First-principles data

| compound | space group | theory | calculated change of the functional's gap to the rutile form [eV] | change of volume to the rutile form [%] |
|---|---|---|---|---|
| strontium iodide | Pnma, No. 62 | the relaxation of a second structure type (r²SCAN) | 0.02 | 12.1 |